Computed values

| Crystal | Space group | Case | Method | Result |
|---|---|---|---|---|
| Ta-Nb compound Ta2Nb5 | R-3m | - | WC | density of states N(E) averaged over approximately EF ± 0.2 eV 1.461 states/eV per atom |
| Nb-Ga compound Nb2Ga | I4/mmm | - | DFT (LDA) | density of states N(E) averaged over approximately EF ± 0.2 eV 0.956 states/eV per atom; mean Fermi velocity ⟨vF⟩ 2.983 10⁵ m/s |
| Ba3TaSe6 (barium tantalum selenide) | C2/m | - | DFT-HSE06 | density of states N(E) averaged over approximately EF ± 0.2 eV 0.344 states/eV per atom |
| CaCoGe (calcium cobalt germanide) | P4/nmm | - | DFT-r2SCAN | density of states N(E) averaged over approximately EF ± 0.2 eV 0.666 states/eV per atom |
| CdSnS2 (cadmium tin sulfide) | P4/mmm | at the lattice parameters of CdPbS2 | optB88-vdW | density of states N(E) averaged over approximately EF ± 0.2 eV 0.179 states/eV per atom; mean Fermi velocity ⟨vF⟩ 6.406 10⁵ m/s |
| RuCuP | F-43m | - | DFT-PBEsol | density of states N(E) averaged over approximately EF ± 0.2 eV 0.491 states/eV per atom; mean Fermi velocity ⟨vF⟩ 6.125 10⁵ m/s; polycrystalline shear modulus in the Voigt-Reuss-Hill approximation 66.27 GPa; VRH-averaged elastic modulus E 179.9 GPa; c11 294.4 GPa; c12 168.4 GPa |
| Mg-Au-In compound MgAuIn | - | (110)-oriented film, thickness ~9 Å, Hg replacing the outermost Au atoms | PBEsol+D3(BJ) | density of states N(E) averaged over approximately EF ± 0.2 eV 0.471 states/eV per atom |
| Zn-La-Pt-Al compound ZnLaPt2Al2 | P-3m1 | - | DFT-HSE06 | density of states N(E) averaged over approximately EF ± 0.2 eV 0.348 states/eV per atom |
| La3Pd2Si2N3 | I4/mmm | - | vdW-DF3-opt2 | density of states N(E) averaged over approximately EF ± 0.2 eV 0.388 states/eV per atom |
| CaFeSb2 (calcium iron antimonide) | P4/nmm | pressurized to 2 GPa | DFT-PBEsol | density of states N(E) averaged over approximately EF ± 0.2 eV 0.692 states/eV per atom; max. atomic spin moment ms 1.530 μ_B; volumetric magnetocrystalline anisotropy Kmc (positive for easy axis, negative for easy plane) -0.401 MJ/m³; orbital part of the moment on the most strongly magnetic element 0.089 μ_B |
| W-Mo compound W5Mo | P4/mmm | - | DFT-HSE06 | density of states N(E) averaged over approximately EF ± 0.2 eV 0.360 states/eV per atom |
| Ti-In-Sn compound Ti5In2Sn | I4/mmm | (100) facet, d_slab = 10.3 Å | DFT-PBEsol | density of states N(E) averaged over approximately EF ± 0.2 eV 1.154 states/eV per atom |
| Ti-Au-In compound Ti3Au2In | P4/mmm | pressurized to 4 GPa | DFT-HSE06 | density of states N(E) averaged over approximately EF ± 0.2 eV 0.486 states/eV per atom; spin polarization near EF 8.88 % |
| Sr-In-Ga compound Sr4In2Ga | - | (10-11)-oriented film, thickness t ≈ 14 Å (ordered-cell indices), La substitution at the outermost Sr sites | DFT-HSE06 | density of states N(E) averaged over approximately EF ± 0.2 eV 0.688 states/eV per atom |
| epsilon-Au3In | - | ε_[001] = -3%, uniaxial | DFT-HSE06 | density of states N(E) averaged over approximately EF ± 0.2 eV 0.266 states/eV per atom; uniaxial stress (+ tensile, − compressive) -1.335 GPa |
| Ta-Co-Al compound TaCo3Al2 | P4/mmm | - | r2SCAN-L | density of states N(E) averaged over approximately EF ± 0.2 eV 0.493 states/eV per atom |